First-principles data

crystal  symmetry  method  remark  result
Cr8NbTa3  P-4m2  DFT-r2SCAN  -  conventional cell volume 163.3 Å³; number of formula units Z 1; volume per atom 13.61 Å³
CdHgTe2  P-4m2  r²SCAN+rVV10  -  conventional cell volume 138.6 Å³; number of formula units Z 1
HfTaTe4  C2/m  r²SCAN+rVV10  -  conventional cell volume 1040 Å³; number of formula units Z 6
CSn2  P-3m1  DFT-PBE  -  conventional cell volume 139.2 Å³; number of formula units Z 2
α-Ti  P6_3/mmc  DFT-PBEsol  -  conventional cell volume (2 atoms) 33.38 Å³; volume per atom 16.69 Å³
F4InNa  I4_1/amd  DFT-r2SCAN  -  conventional cell volume 287.0 Å³; number of atoms in the cell 24
BeCN2  I-4m2  optB86b-vdW  -  conventional cell volume 75.97 Å³; number of formula units Z 2; volume per atom 9.496 Å³
Co2MnPt  Pmmm  PET-OMat-S (machine-learned potential)  not the ground state  conventional cell volume (Z = 1) 47.79 Å³
NiO6Sb3  P-1  r²SCAN+U+rVV10  -  conventional cell volume 586.4 Å³; number of formula units Z 4
Hg6Mg2SSeTe6  Pm  DFT-r2SCAN  -  conventional cell volume 523.8 Å³; number of atoms in the cell 16
GeRuTa  P-6m2  DFT-PBEsol  -  conventional cell volume (3 atoms) 45.20 Å³
AlCa7O48SbSr16W7  P1  r²SCANh  -  conventional cell volume 1082 Å³; number of atoms in the cell 80